r²SCAN gives MnNi3Cu in C2 a Ni–Ni nearest-neighbor distance of 2.46 Å, a d_NN(Mn–Ni) of 2.47 Å, a d_NN(Ni–Cu) of 2.49 Å and a Cu–Cu nearest-neighbor distance of 2.50 Å.
HSE06+D3(BJ) gives Zr3SSe3Te2 in P3m1 (-2.4% biaxial strain in the (0001) plane) a calculated energy band gap of 0.00 eV.
r²SCAN predicts that Ag4Mg6Ca in P-6m2, no. 187 (remark: metallic, and in good metals electrons carry most of the heat) has a ratio of bulk to shear moduli (K/G) of 3.18, a longitudinal sound velocity v_L of 4.12 km s⁻¹, a shear-wave speed c_s of 1.94 km s⁻¹, an average sound speed v_avg of 2.18 km s⁻¹, a Debye temperature θ_D of 233 K and a κ_min of 0.57 W/mK.
r²SCAN predicts that AlCo2Nb2Sb in I-42d, no. 122 (temperature: 600 K) has a frequency ω at which the normalized cumulative κ_L reaches 50% of 84 cm^-1 and a frequency ω at which the normalized cumulative κ_L reaches 90% of 176 cm^-1.
r2SCAN+rVV10 gives P(010) with a Ni3S2(01-12) overlayer a minimum interfacial distance of 2.15 Å.
GGA-PBEsol predicts that a (100) film of NiPdP (slab thickness of about 14 Å, surface indexed in the ordered cell) has a cell length a of 3.574 Å, a cell length b of 5.878 Å, an average nearest-neighbor distance of 2.250 Å and a height difference Δz between the highest and lowest atoms of 12.84 Å.
r²SCAN predicts that Al2Fe7La3 in R-3m, no. 166 has a lanthanum 5d density of states at the Fermi energy per eV per lanthanum atom of 0.56, a lanthanum 4f density of states at the Fermi energy per eV per lanthanum atom of 0.083, an iron 3d density of states at the Fermi energy per eV per iron atom of 0.66 and an aluminum 3p density of states at the Fermi energy per eV per aluminum atom of 0.23.
HSE06 with spin-orbit coupling where it matters, over all directions predicts that Ga2Sr3O6 in C2/m, no. 12 has an electron effective mass m* of 0.36 m₀.
r²SCAN gives Ta4CoK3Si2O17 in C2/m, no. 12 a ΔE_f of -2.77 eV atom⁻¹.
GGA-PBEsol predicts that Na2Sb2STe2Se in P1 has an arithmetic mean of the Voigt and Reuss shear moduli of 11.59 GPa, a Young's modulus E in the Hill approximation of 29.48 GPa, a polycrystalline Poisson's ratio ν (Hill average) of 0.272, a longitudinal wave speed c_L in a polycrystal of 2.803 km s⁻¹ and an aggregate shear-wave velocity V_S of 1.568 km s⁻¹.
HSE gives BeCd2Zn2S5 in Imm2 a calculated direct gap E_g,dir of 2.876 eV.
r²SCAN predicts that PaNa3F7 in Cm, no. 8 has a d_NN(Pa–F) of 2.21 Å and a d_NN(Na–F) of 2.26 Å.
r2SCAN+rVV10 gives C3H3O2N4I in P-1, no. 2 a single-crystal elastic constant C45 of -1.5 GPa, a single-crystal elastic constant C46 of 5.6 GPa and a single-crystal elastic constant C56 of -0.5 GPa.
r2SCAN+rVV10 gives C5H6NO7V3 in P21, no. 4 a molecular-field ordering temperature of 189 K, a θ_CW of -145 K, a magnon bandwidth of 99 meV and a highest magnon speed of 23 km s⁻¹.
r²SCAN gives WP in P-6m2, no. 187 a calculated energy band gap of 0.00 eV. Experiment gives WP (B31, Pnma) a band gap of 0 eV (a metal, no gap).
r²SCAN gives Au3Fe in P4/mmm, no. 123 an unscreened Drude ħω_p of 5.69 eV, a minimum unscreened plasma energy over polarizations of 3.86 eV, a quasi-static Q_LSPR (−ε_1/ε_2) at 633 nm of 0.94, a solar absorptance α_s (opaque) of 29 %, a VLT (10 nm film) of 32 % and a width of the energy range where the principal components of Re ε differ in sign of 0.00 eV.
HSE predicts that Ba3SrN4I2 in P1 has a calculated energy band gap of 0.00 eV.
r²SCAN predicts that NaBaZrF7 in Pnma (at 300 K) has a size of cubic forces relative to harmonic forces in per cent for classical thermal motion of 18, a percentage contribution of four-phonon processes to the scattering of heat-carrying phonons of 11 and a coherence contribution to lattice thermal conductivity in percent of 31.
r2SCAN+rVV10 gives the (100) face of SbOF3 in P-1, no. 2 (F termination above F and F, from the bulk band edges) an E_vac − E_VBM of 10.11 eV.
r2SCAN+rVV10 gives Bi2SnBa2 in Cmc21, no. 36 a Ba 5p orbital occupancy per atom of 6.0, a barium 5p band centre (filled states only, valence band top at zero) of -14.13 eV, a Sn 5s orbital occupancy per atom of 1.7, a tin 5s band centre (filled states only, valence band top at zero) of -7.09 eV, a Sn 5p orbital occupancy per atom of 2.7 and a Bi 6s orbital occupancy per atom of 1.8.
r2SCAN+U+rVV10 predicts that FeMg5Cl12 in C2/m, no. 12 has a fully spin-polarised energy range at the top of the valence band of 0.71 eV and a conduction band edge splitting ΔE_c between spin channels of 1.95 eV.
r²SCAN gives V2ZnO4 in Fd-3m, no. 227 (remark: not the ground state; doubtful: the run may have ended in a false, metastable or unconverged electronic or spin state; without LO-TO splitting) a highest phonon wavenumber at q = 0 (without LO–TO splitting) of 686 cm^-1.
r²SCAN gives VO2F in P1 an electron DOS mass m_de of 14 m₀, a N_C (300 K) of 1.3e+21 cm⁻³, a gap to the next-higher conduction band of 0.21 eV, a hole effective mass of 5.1 m₀, a m_dh* of 11 m₀ and an effective DOS N_v (T = 300 K) of 8.5e+20 cm⁻³.
r2SCAN+U predicts that Sr3CoFe2O9 in C2/m has a strontium 4d density of states at the Fermi energy per eV per strontium atom of 0.001, a cobalt 3d density of states at the Fermi energy per eV per cobalt atom of 0.053, an iron 3d density of states at the Fermi energy per eV per iron atom of 0.092 and an oxygen 2p density of states at the Fermi energy per eV per oxygen atom of 0.095.
HSE predicts that Mg3BeS2Se2 in R3m, no. 160 (under biaxial strain of -0.75% in the (10-10) plane) has a unit-cell edge length c of 39.20 Å, a density of 2.864 g/cm³, an average nearest-neighbor distance of 2.365 Å, a shortest Mg–X distance (X in the first shell) of 2.422 Å, a maximum first-shell bond length around magnesium of 2.536 Å and an ε_⊥ (normal to the (10-10) plane) of 0.917 %.
HSE gives a Va_N center in ordered In0.25Ga0.75N in Cm, no. 8 (Wyckoff position 2a (0.43, 0, 0.74)) (remark: further charges may be stable) a (+/0) defect level above the top of the valence band of 2.16 eV and a (+/0) defect level below the bottom of the conduction band of 0.02 eV.
r²SCAN gives GaNi2 in P63/mmc, no. 194 a DOS at E_F of 0.39 per eV per atom.
r2SCAN+rVV10 gives La2Zr2O7(110) with a Cu(110) overlayer a minimum interfacial distance of 1.91 Å and an interface dipole of 1.59 eV.
r2SCAN + SOC gives CuMg2InSe4 in Cm (remark: The undoped crystal's own electrons and holes change the coefficient by 10 μV/K or more up to 10¹⁸ per cm³ at 300 K, up to 10¹⁹ at 600 K and up to 10²⁰ at 900 K, and the second set's often at heavier doping and lower temperature too. Those values, of which some even have their sign reversed, hang on the gap, and on giving electrons and holes the same relaxation time. r2SCAN usually makes a gap too narrow. HSE06 gives these bands a gap of 1.02 eV) a σ/τ (undoped, 300 K) of 0.016 ×10¹⁸ per Ω m s, a σ/τ (undoped, 600 K) of 0.46 ×10¹⁸ per Ω m s and a σ/τ (undoped, 900 K) of 1.6 ×10¹⁸ per Ω m s.
HSE gives a Va_Te center in Y2O2Te in I4/mmm, no. 139 (remark: further charges may be stable) a (2+/+) defect level above the top of the valence band of 1.46 eV, a (2+/+) defect level below the bottom of the conduction band of 0.19 eV, a (+/0) defect level above the top of the valence band of 1.60 eV and a (+/0) defect level below the bottom of the conduction band of 0.05 eV.
r2SCAN+rVV10 with HSE06 band edges gives P63/mmc BN(0001) on R-3m AgInO2(01-12) an E_v(film) - E_v(substrate) of -0.14 eV and an E_c(film) - E_c(substrate) of 3.76 eV.
r2SCAN+rVV10 predicts that SnAuPSe3 in P-1, no. 2 has an energy of exfoliation of 17.6 meV/Å^2, an E_exf of 61 meV per atom and an exfoliation energy for a more favorable stacking order of 21.2 meV/Å^2.